First-principles data

| Formula | Space group | Case | Functional | Remark | Result |
|---|---|---|---|---|---|
| Rb4OBr2 | I4/mmm | - | r2SCAN-L | doubtful: it includes the strain energy of another functional's geometry | formation energy per atom -1.6 eV/atom |
| rhombohedral KPu4Br8 | #166 | - | r2SCAN+rVV10 | - | electron DOS effective mass 15 mₑ; effective density of states for electrons at room temperature 1.4e+21 cm⁻³; separation between the lowest conduction band and the next one of the same spin 0.00 eV; hole DOS effective mass 15 mₑ; effective density of states in the valence band at room temperature 1.5e+21 cm⁻³; energy offset ΔE to the next same-spin valence band 0.30 eV |
| monoclinic HfO2 | P21/c | S on O's site next to Sn on Hf's site | hybrid DFT (HSE06) | a level of S_O–Sn_Hf may be missing | binding energy of the complex (S_O•••• + Sn_Hf× → (S_O–Sn_Hf)••••, energy released on pairing) 0.49 eV; binding energy of the complex (S_O•• + Sn_Hf× → (S_O–Sn_Hf)••, energy released on pairing) 0.28 eV; binding energy of the complex (S_O× + Sn_Hf× → (S_O–Sn_Hf)×, energy released on pairing) 0.74 eV; binding energy of the complex (S_O× + Sn_Hf′′ → (S_O–Sn_Hf)′′, energy released on pairing) 0.64 eV |
| Ti4GaSnC2 | P-6m2 | - | DFT (r2SCAN) | - | electric field gradient V_zz at C 0.17 ×10²¹ V/m²; EFG asymmetry parameter η at the C site 0.00 |
| cubic Fe2VAl (100) | #225 | top layer VAl, then 2 Fe and, on the other side, top layer 2 Fe, then VAl | DFT (r2SCAN) | - | average surface energy of the two slab faces 3.84 J/m2; azimuthally averaged mean surface stress (tensile > 0) 3.6 N/m |
| tetragonal Ca5As3F | #140 | - | hybrid DFT (HSE06) | - | theoretical minimum direct energy gap 1.51 eV; theoretical SOC-corrected band gap 1.44 eV |
| hexagonal Lu5In3 | #193 | - | DFT (r2SCAN) | - | formation energy per atom -0.5 eV/atom |
| cuprite (copper(I) oxide) | - | (110) surface, top layer a half-occupied layer of Cu, then CuO | DFT (r2SCAN) | - | surface LUMO depth below the bulk conduction band minimum 0.17 eV; isotropic surface stress f (tensile positive) 1.0 N/m |
| hexagonal Sr6CrN5 | #193 | - | r2SCAN shifted to the HSE06 gap | - | theoretical E_onset − E_g 0.06 eV; direct optical absorption onset E_onset at 10 μm⁻¹ 2.13 eV; maximum theoretical PV efficiency for a 0.5-micrometer-thick absorber (direct absorption only) 30.4 % |
| monoclinic In3CrZr3S8 | #11 | - | DFT (r2SCAN) | - | mean Bader effective charge Q_B of In 0.64 e; mean Bader effective charge Q_B of Cr 1.40 e; mean Bader effective charge Q_B of Zr 2.06 e; mean Bader effective charge Q_B of S -1.18 e |
| monoclinic Sr2MnO4 | #14 | - | r2SCAN+U | - | energy offset ΔE to the next same-spin valence band 0.00 eV |
| monoclinic LiTlCl4 | #12 | - | r2SCAN+rVV10 | - | elastic stiffness C46 -2.7 GPa |
| cubic Pd2NiAl | #225 | - | DFT (r2SCAN) | - | real part of the relative permittivity at 633 nm 1.9; Im(ε) at 633 nm 13 |
| Co (10-10)/1L-HfS2 | - | - | r2SCAN+rVV10 with HSE06 band edges | this method failed a lab check: a barrier's change between two contacts, against spectra | electron barrier height 0.377 eV; hole barrier height 1.676 eV |
| tetragonal ZrTi2V | #123 | - | DFT (r2SCAN) | - | ε_2^inter(3 eV) 19; ε_2^inter(5 eV) 7.4 |
| triclinic AuNp2I8 | #2 | - | r2SCAN+rVV10 | - | on-site magnetic moment m_Np 3.48 Bohr magnetons |
| Ni3AgCu2Al2 | Pmmm | - | DFT (r2SCAN) | - | theoretical density 7.946 g/cm³; ⟨d_NN⟩ 2.504 angstrom; cell length a 3.676 angstrom; length of lattice vector b 3.754 angstrom; lattice constant c 7.042 angstrom; avg. NN distance at the Ni site (12 neighbors) 2.565 angstrom |
| triclinic MnTaO4 | #2 | at a temperature of 600 K | r2SCAN+U | - | κ_L along a in a single 100 nm grain 3.2 W/(m·K); single-grain lattice thermal conductivity κ_l (b axis, 100 nm grain) 4.0 W/(m·K); c-axis κ_ph within one 100 nm crystallite 2.6 W/(m·K) |
| tetragonal Mg2ZnSe2Te | #119 | same cell size and shape as Cd2ZnSe2Te | PET-OMat-S (machine-learned potential) | - | lowest zone-center optical phonon frequency (negative if imaginary) 52.42 cm⁻¹ |
| Na3CuTi2S6 | C2/m | - | DFT (r2SCAN) | - | volume per atom 18 Å^3/atom |
| tetragonal CoRh2Al2 | #139 | - | PBEsol+DMFT | - | maximum long-time d-shell magnetic moment in the paramagnetic phase 1.844 Bohr magnetons; largest instantaneous d-electron local moment 1.980 Bohr magnetons |
| tetragonal LaZn4Si3 | #123 | - | DFT (r2SCAN) | - | first-neighbor distance r(Si–Si) 2.33 angstrom; minimum Zn–Si interatomic distance 2.53 angstrom; minimum La–Zn interatomic distance 3.27 angstrom |
| rhombohedral BiInF6 | #148 | mobile holes (h⁺) | HSE06 + SOC | - | Seebeck coefficient α for a doping density of 1e+18/cm³ at 600 K 760 μV/K; Seebeck coefficient α for a doping density of 1e+19/cm³ at 600 K 561 μV/K; Seebeck coefficient α for a doping density of 1e+20/cm³ at 600 K 364 μV/K; Seebeck coefficient α for a doping density of 1e+21/cm³ at 600 K 168 μV/K |
| triclinic MnRuO3(SO4) | #2 | - | HSE06+D3 | - | formation energy per atom -1.3 eV/atom |